DFT results

Task: estimate the AM05 result for CdInScSe$_{3}$ (Cmcm, #63).
Answer: hole conductivity effective mass (directional harmonic mean) 0.424 m0

Task: estimate the PBEsol result for Pb2LiCuS2F2 (P-4m2) (remark: doubtful).
Answer: hole conductivity effective mass (directional harmonic mean) 1.203 m0

Task: estimate the r2SCAN result for Al5P3As2 (I-4m2).
Answer: hole conductivity effective mass (directional harmonic mean) 0.353 m0, G$_{VRH}$ 49.36 GPa, Hill-averaged Young's modulus 124.1 GPa, C$_{11}$ 160.7 GPa and C$_{12}$ 32.19 GPa

Q: What does r2SCAN give for Rb2SnF2Cl4 (C2/m) (remark: doubtful)?
A: The hole conductivity effective mass (directional harmonic mean) is 1.623 m0.

Q: What does r2SCAN give for BeAs2 (C2/c) (-0.8% biaxial strain in the (001) plane)?
A: The hole conductivity effective mass (directional harmonic mean) is 0.196 m0, the ΔE vs. the undeformed cell is 1.164 meV/atom and the average of the two in-plane principal stresses (tension taken as positive) is -1.213 GPa.

Q: What does r²SCAN+rVV10 give for gallium(II) sulfide (R$\bar{3}$m, #166) (biaxially strained by +2% in the (10$\bar{1}$0) plane, cell otherwise fixed)?
A: The hole conductivity effective mass (directional harmonic mean) is 0.605 m0.

Q: What does PBEsol give for AlAuHf (F$\bar{4}$3m, #216) (remark: doubtful: two programs disagree under PBEsol)?
A: The hole conductivity effective mass (directional harmonic mean) is 0.258 m0.

Q: What does rVV10 give for CH$_{8}$N$_{4}$O$_{4}$Te (P$\bar{1}$, #2) (biaxially strained by +2% in the (100) plane, cell otherwise fixed) (remark: doubtful)?
A: The hole conductivity effective mass (directional harmonic mean) is 3.115 m0.

Task: estimate the LDA result for AsBaO$_{6}$Sb (P312, #149) (remark: doubtful).
Answer: hole conductivity effective mass (directional harmonic mean) 3.734 m0

Q: What does PBEsol give for corundum-type indium sulfide (uniaxial strain ∥ [0001]: +1.5%)?
A: The hole conductivity effective mass (directional harmonic mean) is 0.654 m0, the ΔE vs. the undeformed cell is 1.219 meV/atom and the uniaxial stress (+ tensile, − compressive) is 1.246 GPa.

Q: What does r2SCAN give for F$_{8}$Na$_{2}$U (I4/mmm, #139)?
A: The hole conductivity effective mass (directional harmonic mean) is 3.875 m0.

Q: What does HLE16 give for AgAu$_{2}$RbSe$_{2}$ (C2/m, #12)?
A: The hole conductivity effective mass (directional harmonic mean) is 0.850 m0.